First-principles data

Al2CaO4 in P21/c, Si at an interstitial site (Si_i) by DFT (r2SCAN) → single-atom silicon binding energy in the host -4.97 eV, V(host + one Si atom) − V(host) 31.5 Å3, change in total magnetic moment of the cell on adding one Si atom 0.00 μ_B